Calculated properties

[r2SCAN] intermetallic Nb₂VPd₉ (space group P4/mmm, No. 123): occupation n_4d per Nb atom = 4.0, occupied Nb 4d band centre relative to E_F = -3.58 eV, occupation n_3d per V atom = 3.6, occupied V 3d band centre relative to E_F = -1.76 eV, occupation n_4d per Pd atom = 9.2, occupied Pd 4d band centre relative to E_F = -3.75 eV
[r2SCAN+U] barium vanadium oxide Ba₂V₂O₅ (space group P4/mmm, No. 123): density = 5.88 g cm⁻³
[r2SCAN] non-crystalline Fe-Ni-Zr (21 at.% Ni and 19 at.% Zr, balance Fe) (remark: a learned potential made the glass): phonon heat capacity C_v(100 K) in the harmonic approximation = 0.235 J/g·K, phonon heat capacity C_v(150 K) in the harmonic approximation = 0.306 J/g·K, phonon heat capacity C_v(200 K) in the harmonic approximation = 0.340 J/g·K, phonon heat capacity C_v(250 K) in the harmonic approximation = 0.358 J/g·K, phonon heat capacity C_v(300 K) in the harmonic approximation = 0.369 J/g·K, phonon heat capacity C_v(400 K) in the harmonic approximation = 0.380 J/g·K
[r2SCAN] intermetallic WIr₃ (space group Pm-3m, No. 221), Ta_W center, 1/8 substitution: density of states N(E) averaged over approximately E_F ± 0.4 eV = 0.652 states/eV per atom